Simulation summary

PBEsol+DMFT predicts that SrRuP (space group P4/nmm) has an electronic heat capacity coefficient γ of 4.929 mJ/(mol K²).
r2SCAN predicts that As4 Sc2 Y1 Zr1 (space group P2/m, No. 10) has an energy above hull of 20 meV/atom, a cohesive energy of 5.24 eV/atom, a states at Fermi level of 0.23 per eV per atom, an unenhanced Sommerfeld coefficient of 4.32 mJ/(mol K²) and a density of 5.54 g/cm³.
PET-OMAD-S (machine-learned potential) predicts that As2 Ba1 P1 (space group C2/m, No. 12) has a lowest optical phonon at the zone centre (negative if imaginary) of 53.20 cm⁻¹, a mean linear thermal expansion coefficient at 300 K of 14.43 10⁻⁶/K, a mean Grüneisen parameter at 300 K of 1.145, a heat capacity at constant pressure at 300 K of 94.96 J/(mol K) and an entropy at 298.15 K of 151.52 J/(mol K).
r2SCAN, harmonic, at constant volume predicts that α-magnesium silver antimonide (MgAgSb) has a harmonic heat capacity at 298 K by r2SCAN of 72.3 J/(mol K).
PBEsol+DMFT predicts that Cr1 Ru2(001) surface (space group C2/m, No. 12) (12.0 Å thick film) has an electronic heat capacity coefficient γ of 18.663 mJ/(mol K²).
r2SCAN+rVV10 predicts that amorphous Se42Ge30Si28 (remark: a learned potential made the glass) has a vibrational entropy at 300 K of 4.02 k_B per atom and a zero-point energy of 37.5 meV/atom.
r2SCAN, harmonic gives NaGa3N3H (space group P3m1) a ratio of the lowest phonon gap's upper edge to its lower (1 if there is no gap) by r2SCAN of 1.23, a zero-point energy by r2SCAN of 85.0 meV per atom and a vibrational entropy at 298 K by r2SCAN of 132.0 J/(mol K).
r2SCAN gives Cr9 Ru4 (space group R-3m, No. 166) an energy above hull of 223 meV/atom, a cohesive energy of 4.13 eV/atom, a states at Fermi level of 0.76 per eV per atom, an unenhanced Sommerfeld coefficient of 23.4 mJ/(mol K²) and a density of 8.91 g/cm³.
r2SCAN+DMFT at 600 K with a fixed double counting gives Fe2Al3Si3 (space group P21/c) a magnetic ions' share of the states at the poorer edge of the gap by DMFT, taken as 0 if there is no gap or a wide band sets it of 0.00 % and an electronic heat capacity coefficient by DMFT of 5.44 mJ/(mol K²).
r2SCAN+rVV10 predicts that Cu1 In2 P1 Se2 (space group I-4m2, No. 119) has a vibrational entropy (50 K) of 37.2 J/(mol K), a vibrational entropy (100 K) of 90.0 J/(mol K), a vibrational entropy (200 K) of 170.4 J/(mol K), a vibrational entropy (298 K) of 224.4 J/(mol K), a vibrational entropy (600 K) of 325.8 J/(mol K) and a vibrational entropy (1000 K) of 401.4 J/(mol K).
r2SCAN gives I1 S8 Si2 Tb3 (space group C2/c, No. 15) a vibrational entropy (50 K) of 56 J/(mol K), a vibrational entropy (100 K) of 153 J/(mol K), a vibrational entropy (200 K) of 312 J/(mol K), a vibrational entropy (298 K) of 428 J/(mol K), a vibrational entropy (600 K) of 655 J/(mol K) and a vibrational entropy (1000 K) of 830 J/(mol K).
PBEsol predicts that Os1 Te1 Ti1 (space group F-43m, No. 216) has a lowest optical phonon at the zone centre (negative if imaginary) of 194.7 cm⁻¹, a mean linear thermal expansion coefficient at 300 K of 6.739 10⁻⁶/K, a mean Grüneisen parameter at 300 K of 1.753, a heat capacity at constant pressure at 300 K of 70.47 J/(mol K) and an entropy at 298.15 K of 93.15 J/(mol K).
r2SCAN+U predicts that F6 Nb1 V1 (space group P-1, No. 2) has a vibrational entropy (50 K) of 18.4 J/(mol K), a vibrational entropy (100 K) of 60.0 J/(mol K), a vibrational entropy (200 K) of 140.0 J/(mol K), a vibrational entropy (298 K) of 202.4 J/(mol K), a vibrational entropy (600 K) of 328.8 J/(mol K) and a vibrational entropy (1000 K) of 428.0 J/(mol K).
r2SCAN+rVV10 gives Ba1 Bi2 Cu1 (space group P4/nmm, No. 129) an energy above hull of 110 meV/atom, a cohesive energy of 3.37 eV/atom, a states at Fermi level of 0.51 per eV per atom, an unenhanced Sommerfeld coefficient of 4.76 mJ/(mol K²), a density of 8.47 g/cm³ and a formation energy with spin-orbit coupling of -0.523 eV/atom.
r2SCAN predicts that Co1 Hf2 Ta1 (space group P4/mmm, No. 123) has an energy above hull of 80 meV/atom, a cohesive energy of 6.48 eV/atom, a states at Fermi level of 0.78 per eV per atom, an unenhanced Sommerfeld coefficient of 7.36 mJ/(mol K²), a density of 13.79 g/cm³ and a formation energy with spin-orbit coupling of -0.138 eV/atom.
r2SCAN gives B2 Fe3 (space group P4/mbm, No. 127) a vibrational entropy (50 K) of 1.5 J/(mol K), a vibrational entropy (100 K) of 13.5 J/(mol K), a vibrational entropy (200 K) of 50.0 J/(mol K), a vibrational entropy (298 K) of 84.5 J/(mol K), a vibrational entropy (600 K) of 159.5 J/(mol K) and a vibrational entropy (1000 K) of 220.0 J/(mol K).
r2SCAN+rVV10 predicts that amorphous In2O3–Ga2O3–ZnO–ZrO2 (36.5 mol% In2O3, 22.2 mol% Ga2O3, 31.7 mol% ZnO, 9.5 mol% ZrO2) (remark: a learned potential made the glass) has a vibrational entropy at 300 K of 2.62 k_B per atom and a zero-point energy of 62.8 meV/atom.
r2SCAN gives Hf2 Mg1 Zn2 (space group P4/mbm, No. 127) an energy above hull of 58 meV/atom, a cohesive energy of 3.61 eV/atom, a states at Fermi level of 0.67 per eV per atom, an unenhanced Sommerfeld coefficient of 7.95 mJ/(mol K²), a density of 9.18 g/cm³ and a formation energy with spin-orbit coupling of -0.139 eV/atom.
r2SCAN+U predicts that bismuth manganese trioxide (BiMnO3) (space group C2/c, No. 15) has a vibrational entropy (50 K) of 12.0 J/(mol K), a vibrational entropy (100 K) of 35.0 J/(mol K), a vibrational entropy (200 K) of 80.0 J/(mol K), a vibrational entropy (298 K) of 117.5 J/(mol K), a vibrational entropy (600 K) of 195.5 J/(mol K) and a vibrational entropy (1000 K) of 257.0 J/(mol K).
r2SCAN+rVV10, quasi-harmonic to first order, at constant pressure, with the electrons' part, if any gives germanium triphosphide (GeP3) (space group R-3m, No. 166) a heat capacity at constant pressure at 300 K by r2SCAN of 88.8 J/(mol K).
r2SCAN gives Co2Ni3Cu (space group P4/mmm) an energy above hull of 30 meV/atom, a cohesive energy of 4.54 eV/atom, a states at Fermi level of 0.72 per eV per atom, an unenhanced Sommerfeld coefficient of 10.20 mJ/(mol K²) and a density of 9.24 g/cm³.
PBEsol+DMFT predicts that Bi1 Ni1 Se1 (space group P213, No. 198) has an electronic heat capacity coefficient γ of 4.590 mJ/(mol K²).
In the lab, YH2 (Fm-3m) shows a density of 4.41 g/cm³. r2SCAN gives δ-YH2 (space group Fm-3m) an energy above hull of 0.0 meV/atom, a cohesive energy of 3.73 eV/atom, a states at Fermi level of 0.22 per eV per atom, an unenhanced Sommerfeld coefficient of 1.53 mJ/(mol K²) and a density of 4.29 g/cm³.
r2SCAN predicts that Sc8In (space group I4/mmm) has an energy above hull of 73 meV/atom, a cohesive energy of 3.94 eV/atom, a states at Fermi level of 1.04 per eV per atom, an unenhanced Sommerfeld coefficient of 22.14 mJ/(mol K²) and a density of 3.59 g/cm³.
r2SCAN predicts that Fe7 Mn1 (space group I4/mmm, No. 139) has a vibrational entropy (50 K) of 12.0 J/(mol K), a vibrational entropy (100 K) of 57.6 J/(mol K), a vibrational entropy (200 K) of 154.4 J/(mol K), a vibrational entropy (298 K) of 224.8 J/(mol K), a vibrational entropy (600 K) of 358.4 J/(mol K) and a vibrational entropy (1000 K) of 458.4 J/(mol K).
r2SCAN gives Ga2 Mn6 Sn4 Y1 (space group P6/mmm, No. 191) an energy above hull of 16 meV/atom, a cohesive energy of 3.49 eV/atom, a states at Fermi level of 0.41 per eV per atom, an unenhanced Sommerfeld coefficient of 12.7 mJ/(mol K²), a density of 7.11 g/cm³ and a formation energy with spin-orbit coupling of -0.237 eV/atom.
PBEsol predicts that CuAu-ordered GaAs0.5Sb0.5 (space group P-4m2, No. 115) has a lowest optical phonon at the zone centre (negative if imaginary) of 57.64 cm⁻¹, a mean linear thermal expansion coefficient at 300 K of 6.507 10⁻⁶/K, a thermal expansion coefficient across the c axis at 300 K of 6.904 10⁻⁶/K, a thermal expansion coefficient along the c axis at 300 K of 5.713 10⁻⁶/K, a mean Grüneisen parameter at 300 K of 0.752 and a heat capacity at constant pressure at 300 K of 47.36 J/(mol K).
r2SCAN gives Ba1 Cu1 Sb1 (space group P-6m2, No. 187) a lowest optical phonon at the zone centre (negative if imaginary) of 86.82 cm⁻¹, a mean linear thermal expansion coefficient at 300 K of 12.10 10⁻⁶/K, a thermal expansion coefficient across the c axis at 300 K of 12.96 10⁻⁶/K, a thermal expansion coefficient along the c axis at 300 K of 10.37 10⁻⁶/K, a mean Grüneisen parameter at 300 K of 1.508 and a heat capacity at constant pressure at 300 K of 74.31 J/(mol K).
r2SCAN+rVV10 predicts that BaSiS3 (space group C2/c) has an isochoric heat capacity (50 K) of 36.5 J/(mol K), an isochoric heat capacity (100 K) of 67.5 J/(mol K), an isochoric heat capacity (200 K) of 96.0 J/(mol K), an isochoric heat capacity (298 K) of 108.5 J/(mol K), an isochoric heat capacity (600 K) of 120.0 J/(mol K) and an isochoric heat capacity (1000 K) of 123.0 J/(mol K).
r2SCAN predicts that Al2 Ba3 Ga2 (space group Immm, No. 71) has an energy above hull of 51 meV/atom, a cohesive energy of 3.09 eV/atom, a states at Fermi level of 0.82 per eV per atom, an unenhanced Sommerfeld coefficient of 13.44 mJ/(mol K²) and a density of 4.25 g/cm³.
r2SCAN, harmonic, at constant volume predicts that AgInGa2As2S2 (space group Pmc21) has a harmonic heat capacity at 298 K by r2SCAN of 184.8 J/(mol K).
r2SCAN gives A15 Ti3Pt an energy above hull of 0.0 meV/atom, a cohesive energy of 5.63 eV/atom, a states at Fermi level of 0.71 per eV per atom, an unenhanced Sommerfeld coefficient of 6.72 mJ/(mol K²), a density of 8.82 g/cm³ and a formation energy with spin-orbit coupling of -0.702 eV/atom.